Calculated properties

orthorhombic Mg2ZnSeS2 (Cmc2_1), N_S center, in the growth limit that most favours this defect / r²SCAN with HSE06 band edges / formation energy E_f of the defect with charge +2 for a Fermi level at the top of the valence band: 2.52 eV / formation energy E_f of the defect with charge 0 for a Fermi level at the top of the valence band: 2.42 eV / formation energy E_f of the defect with charge -1 for a Fermi level at the top of the valence band: 3.48 eV
orthorhombic Sc2Te3 (Fddd), V_Te center, Wyckoff site 32h, x = 0.12, y = 0.37, z = 0.54, growth conditions giving the lowest defect formation energy / r²SCAN+rVV10 with HSE06 band edges (remark: further charges may be stable) / formation energy E_f of the defect with charge +2 for a Fermi level at the top of the valence band: 1.20 eV / formation energy E_f of the defect with charge +1 for a Fermi level at the top of the valence band: 1.76 eV / formation energy E_f of the defect with charge 0 for a Fermi level at the top of the valence band: 2.35 eV
monoclinic Zn4O(AsO4)2 (P2_1/c), Si_As center, Wyckoff position 4e (0.0, 0.52, 0.21), at the chemical potential limit most favorable to the defect / r²SCAN with HSE06 band edges (remark: further charges may be stable) / formation energy E_f of the defect with charge +1 for a Fermi level at the top of the valence band: 2.77 eV / formation energy E_f of the defect with charge 0 for a Fermi level at the top of the valence band: 1.91 eV / formation energy E_f of the defect with charge -1 for a Fermi level at the top of the valence band: 3.09 eV
Bi3Al5O12 (Ia-3d), N on O's site, in the growth that favours it most / r²SCAN with HSE06 band edges (remark: further charges may be stable) / formation energy E_f of the defect with charge 0 for a Fermi level at the top of the valence band: 3.71 eV / formation energy E_f of the defect with charge -1 for a Fermi level at the top of the valence band: 4.82 eV
wurtzite CdSe (P63mc), Li on Cd's site, in the growth that favours it most / r²SCAN+rVV10 with HSE06 band edges / formation energy E_f of the defect with charge +1 for a Fermi level at the top of the valence band: 1.24 eV / formation energy E_f of the defect with charge 0 for a Fermi level at the top of the valence band: 1.07 eV / formation energy E_f of the defect with charge -1 for a Fermi level at the top of the valence band: 1.17 eV
brownmillerite-type Ca2Al2O5, Ca_Al center, Wyckoff position 4a at (0, 0, 0.49), chemical potentials most favourable to the defect / r²SCAN with HSE06 band edges (remark: further charges may be stable) / formation energy E_f of the defect with charge 0 for a Fermi level at the top of the valence band: 2.58 eV / formation energy E_f of the defect with charge -1 for a Fermi level at the top of the valence band: 3.74 eV
rhombohedral Mg3TeO6 (R3), O_i center, in the growth limit that most favours this defect / r²SCAN with HSE06 band edges / formation energy E_f of the defect with charge +1 for a Fermi level at the top of the valence band: 2.12 eV / formation energy E_f of the defect with charge 0 for a Fermi level at the top of the valence band: 3.48 eV / formation energy E_f of the defect with charge -1 for a Fermi level at the top of the valence band: 7.68 eV / formation energy E_f of the defect with charge -2 for a Fermi level at the top of the valence band: 12.14 eV
double perovskite Sr2YSbO6, F_O center, Wyckoff position 4e (0.19, 0.02, 0.27), at the chemical potential limit most favorable to the defect / r²SCAN with HSE06 band edges / formation energy E_f of the defect with charge +1 for a Fermi level at the top of the valence band: -2.21 eV / formation energy E_f of the defect with charge 0 for a Fermi level at the top of the valence band: 2.34 eV / formation energy E_f of the defect with charge -1 for a Fermi level at the top of the valence band: 6.36 eV
monoclinic BaTe4O9 (C2/c), Ba_i center, in the growth limit that most favours this defect / r²SCAN with HSE06 band edges (remark: further charges may be stable) / formation energy E_f of the defect with charge +1 for a Fermi level at the top of the valence band: 2.59 eV / formation energy E_f of the defect with charge 0 for a Fermi level at the top of the valence band: 5.86 eV
orthorhombic BiSbSe3, V_Sb center, in the growth limit that most favours this defect / r²SCAN+rVV10 with HSE06 band edges (remark: further charges may be stable) / formation energy E_f of the defect with charge +1 for a Fermi level at the top of the valence band: 0.50 eV / formation energy E_f of the defect with charge -1 for a Fermi level at the top of the valence band: 1.91 eV / formation energy E_f of the defect with charge -3 for a Fermi level at the top of the valence band: 3.14 eV
Mg2HgCdSe4 (I-42m), Cr on Mg's site, in the growth that favours it most / r²SCAN+rVV10 with HSE06 band edges / formation energy E_f of the defect with charge +3 for a Fermi level at the top of the valence band: 0.45 eV / formation energy E_f of the defect with charge +2 for a Fermi level at the top of the valence band: -0.06 eV / formation energy E_f of the defect with charge +1 for a Fermi level at the top of the valence band: 0.24 eV / formation energy E_f of the defect with charge 0 for a Fermi level at the top of the valence band: 1.22 eV / formation energy E_f of the defect with charge -1 for a Fermi level at the top of the valence band: 3.42 eV
orthorhombic MgSeO4 (Cmcm), F_O center, Wyckoff position 8f (0, 0.24, 0.04), chemical potentials set by the host's decomposition products / r²SCAN with HSE06 band edges / formation energy E_f of the defect with charge +1 for a Fermi level at the top of the valence band: -0.38 eV / formation energy E_f of the defect with charge 0 for a Fermi level at the top of the valence band: 2.04 eV / formation energy E_f of the defect with charge -1 for a Fermi level at the top of the valence band: 4.86 eV
CuAu-ordered CuAlS2, Cu_Al center, in the growth limit that most favours this defect / r²SCAN with HSE06 band edges / formation energy E_f of the defect with charge -2 for a Fermi level at the top of the valence band: 2.81 eV
monoclinic WO(P2O7) (C2/m), N_O center, 4i site at (0.37, 0, 0.19), under the growth conditions most favorable for the defect / r²SCAN+rVV10 with HSE06 band edges / formation energy E_f of the defect with charge +1 for a Fermi level at the top of the valence band: 1.94 eV / formation energy E_f of the defect with charge 0 for a Fermi level at the top of the valence band: 2.73 eV / formation energy E_f of the defect with charge -1 for a Fermi level at the top of the valence band: 4.43 eV
hexagonal La3ZnGaSe7 (P6_3), Zn_Ga center, in the growth limit that most favours this defect / r²SCAN+rVV10 with HSE06 band edges / formation energy E_f of the defect with charge +1 for a Fermi level at the top of the valence band: 0.98 eV / formation energy E_f of the defect with charge -1 for a Fermi level at the top of the valence band: 1.49 eV
LiTa3O8 (C2/c), Ta on Li's site, in the growth that favours it most / r²SCAN with HSE06 band edges (remark: further charges may be stable) / formation energy E_f of the defect with charge +4 for a Fermi level at the top of the valence band: -15.24 eV / formation energy E_f of the defect with charge +3 for a Fermi level at the top of the valence band: -11.14 eV / formation energy E_f of the defect with charge +2 for a Fermi level at the top of the valence band: -6.95 eV
monoclinic SrGa2Ge2O8 (P2_1/c), N_O center, Wyckoff position 4e (0.26, 0.63, 0.0), at the chemical potential limit most favorable to the defect / r²SCAN with HSE06 band edges (remark: further charges may be stable) / formation energy E_f of the defect with charge +3 for a Fermi level at the top of the valence band: -0.57 eV / formation energy E_f of the defect with charge +1 for a Fermi level at the top of the valence band: 1.64 eV / formation energy E_f of the defect with charge 0 for a Fermi level at the top of the valence band: 2.92 eV / formation energy E_f of the defect with charge -1 for a Fermi level at the top of the valence band: 5.92 eV
tetragonal BaZrO3 (I4/mcm), Al_Zr center, in the growth limit that most favours this defect / r²SCAN with HSE06 band edges / formation energy E_f of the defect with charge +3 for a Fermi level at the top of the valence band: 1.11 eV / formation energy E_f of the defect with charge +1 for a Fermi level at the top of the valence band: 0.97 eV / formation energy E_f of the defect with charge 0 for a Fermi level at the top of the valence band: 1.77 eV / formation energy E_f of the defect with charge -1 for a Fermi level at the top of the valence band: 2.71 eV
trigonal BiSnSbO6 (P312), N_O center, in the growth limit that most favours this defect / r²SCAN with HSE06 band edges / formation energy E_f of the defect with charge 0 for a Fermi level at the top of the valence band: 3.33 eV / formation energy E_f of the defect with charge -1 for a Fermi level at the top of the valence band: 4.53 eV
monoclinic ordered Cd0.5Zn0.5Te (Cm), N_Te center, Wyckoff position 2a at (0.81, 0, 0.8), chemical potentials most favourable to the defect / r²SCAN+rVV10 with HSE06 band edges / formation energy E_f of the defect with charge 0 for a Fermi level at the top of the valence band: 2.95 eV / formation energy E_f of the defect with charge -1 for a Fermi level at the top of the valence band: 3.01 eV
orthorhombic ordered Ba0.25Sr0.75O (Cmmm), La_Sr center, 2b site (0.5, 0, 0), under growth conditions most favorable to the defect / r²SCAN with HSE06 band edges / formation energy E_f of the defect with charge +1 for a Fermi level at the top of the valence band: -3.82 eV / formation energy E_f of the defect with charge 0 for a Fermi level at the top of the valence band: 0.34 eV
monoclinic Li2In2SiSe6 (Cc), Li_In center, Wyckoff position 4a at (0.34, 0.07, 0.01), chemical potentials most favourable to the defect / r²SCAN+rVV10 with HSE06 band edges (remark: further charges may be stable) / formation energy E_f of the defect with charge 0 for a Fermi level at the top of the valence band: 1.97 eV / formation energy E_f of the defect with charge -1 for a Fermi level at the top of the valence band: 2.50 eV / formation energy E_f of the defect with charge -2 for a Fermi level at the top of the valence band: 3.64 eV
triclinic ordered Ga0.5Al1.5O3 (P-1), V_O center, 2i site at (0.12, 0.83, 0.67), under the growth conditions most favorable for the defect / r²SCAN with HSE06 band edges (remark: further charges may be stable) / formation energy E_f of the defect with charge +2 for a Fermi level at the top of the valence band: -3.49 eV / formation energy E_f of the defect with charge +1 for a Fermi level at the top of the valence band: -0.65 eV / formation energy E_f of the defect with charge 0 for a Fermi level at the top of the valence band: 2.08 eV
orthorhombic Lu3B5O12 (Pmna), C_O center, 4g site at (0.25, 0.66, 0.25), under growth conditions most favorable to the defect / r²SCAN with HSE06 band edges (remark: further charges may be stable) / formation energy E_f of the defect with charge +1 for a Fermi level at the top of the valence band: 2.59 eV / formation energy E_f of the defect with charge 0 for a Fermi level at the top of the valence band: 5.13 eV / formation energy E_f of the defect with charge -1 for a Fermi level at the top of the valence band: 7.82 eV
cubic Cd3BeS4 (P-43m), F_S center, in the growth limit that most favours this defect / r²SCAN with HSE06 band edges / formation energy E_f of the defect with charge +1 for a Fermi level at the top of the valence band: -0.19 eV / formation energy E_f of the defect with charge -1 for a Fermi level at the top of the valence band: 3.30 eV
tetragonal ZnSb2O4 (P4_2/mbc), Te_Sb center, in the growth limit that most favours this defect / r²SCAN with HSE06 band edges (remark: further charges may be stable) / formation energy E_f of the defect with charge +1 for a Fermi level at the top of the valence band: -0.70 eV / formation energy E_f of the defect with charge 0 for a Fermi level at the top of the valence band: 2.01 eV / formation energy E_f of the defect with charge -1 for a Fermi level at the top of the valence band: 4.73 eV / formation energy E_f of the defect with charge -2 for a Fermi level at the top of the valence band: 8.13 eV / formation energy E_f of the defect with charge -3 for a Fermi level at the top of the valence band: 10.87 eV
monoclinic Sr2Ge3O8 (C2/m), V_Ge center, Wyckoff site 4h, x = 0, y = 0.26, z = 0.5, growth conditions giving the lowest defect formation energy / r²SCAN with HSE06 band edges / formation energy E_f of the defect with charge +2 for a Fermi level at the top of the valence band: 3.60 eV / formation energy E_f of the defect with charge +1 for a Fermi level at the top of the valence band: 4.19 eV / formation energy E_f of the defect with charge 0 for a Fermi level at the top of the valence band: 5.47 eV / formation energy E_f of the defect with charge -1 for a Fermi level at the top of the valence band: 7.29 eV / formation energy E_f of the defect with charge -3 for a Fermi level at the top of the valence band: 11.82 eV / formation energy E_f of the defect with charge -4 for a Fermi level at the top of the valence band: 15.00 eV
tetragonal Ag2ZnSiTe4 (I-4), Si_Zn center, in the growth limit that most favours this defect / r²SCAN+rVV10 with HSE06 band edges (remark: further charges may be stable) / formation energy E_f of the defect with charge +2 for a Fermi level at the top of the valence band: 0.35 eV / formation energy E_f of the defect with charge +1 for a Fermi level at the top of the valence band: 1.04 eV / formation energy E_f of the defect with charge 0 for a Fermi level at the top of the valence band: 1.43 eV / formation energy E_f of the defect with charge -1 for a Fermi level at the top of the valence band: 2.98 eV / formation energy E_f of the defect with charge -2 for a Fermi level at the top of the valence band: 4.48 eV
triclinic C20H14O2 (P-1), S_O center, in equilibrium with the competing phases the host would decompose into / r²SCAN+rVV10 with HSE06 band edges / formation energy E_f of the defect with charge +1 for a Fermi level at the top of the valence band: -0.37 eV / formation energy E_f of the defect with charge 0 for a Fermi level at the top of the valence band: 0.03 eV / formation energy E_f of the defect with charge -1 for a Fermi level at the top of the valence band: 3.88 eV
Na2PdO2 (Immm), interstitial Na, in the growth that favours it most / r²SCAN with HSE06 band edges (remark: further charges may be stable) / formation energy E_f of the defect with charge +1 for a Fermi level at the top of the valence band: 0.66 eV / formation energy E_f of the defect with charge 0 for a Fermi level at the top of the valence band: 2.80 eV
thoreaulite (SnTa2O6), V_O center, 8f site at (0.07, 0.08, 0.59), most favorable growth conditions for the defect / r²SCAN with HSE06 band edges (remark: further charges may be stable) / formation energy E_f of the defect with charge +2 for a Fermi level at the top of the valence band: -1.07 eV / formation energy E_f of the defect with charge +1 for a Fermi level at the top of the valence band: 0.69 eV / formation energy E_f of the defect with charge 0 for a Fermi level at the top of the valence band: 2.54 eV
rhombohedral KAsF6 (R-3m), Ba_K center, in the growth limit that most favours this defect / r²SCAN with HSE06 band edges / formation energy E_f of the defect with charge +1 for a Fermi level at the top of the valence band: -4.84 eV / formation energy E_f of the defect with charge -1 for a Fermi level at the top of the valence band: 7.66 eV